Simulation summary

crystal, symmetry, method, result
BaScAu, P4/nmm, r2SCAN+D3(BJ)-ATM, volume of the unit cell (6 atoms) 177.7 Å³
orthorhombic B2Os, Pmmn, MS2, volume of the unit cell (6 atoms) 54.06 Å³; volume per atom 9.010 Å³
BeCd3HgSTe4, Pm, PET-OMAD-S (machine-learned potential), volume of the unit cell 596.4 Å³; number of atoms in the cell 20
ZnO, F-43m, PBEsol+D3, volume of the unit cell 93.51 Å³; number of atoms in the cell 8; volume per atom 11.69 Å³